Simulation summary

| compound | space group | method | constant-volume heat capacity (Cv, 50 K) [J/(mol K)] | constant-volume heat capacity (Cv, 100 K) [J/(mol K)] | constant-volume heat capacity (Cv, 200 K) [J/(mol K)] | constant-volume heat capacity (Cv, 298 K) [J/(mol K)] | constant-volume heat capacity (Cv, 600 K) [J/(mol K)] | constant-volume heat capacity (Cv, 1000 K) [J/(mol K)] |
|---|---|---|---|---|---|---|---|---|
| tetragonal Cu7Ag | P4/mmm | DFT-r2SCAN | 55.2 | 130.4 | 177.6 | 188.8 | 196.8 | 198.4 |